When YIn<sub>3</sub>Ir<sub>4</sub>O<sub>14</sub> (R-3m, rhombohedral) is calculated with SevenNet-l3i5 (machine-learned potential), the volume of the unit cell (hexagonal axes) is 784.6 Å³, the number of atoms in the cell is 66 and the volume per atom is 11.89 Å³.
When β-tin monosulfide is calculated with r²SCAN+rVV10, the volume of the unit cell (Z = 4) is 190.9 Å³.
We ran PET-OMAD-S (machine-learned potential) on PbCd<sub>2</sub>SnSe<sub>4</sub> (C2, monoclinic) and found that its volume of the unit cell (Z = 4) is 790.7 Å³ and its volume per atom is 24.71 Å³.
When Ca<sub>3</sub>Sc<sub>4</sub>O<sub>9</sub> (C2/m, monoclinic) is calculated with GGA-PBEsol, the volume of the unit cell is 382.4 Å³, the number of formula units Z is 2 and the volume per atom is 11.95 Å³.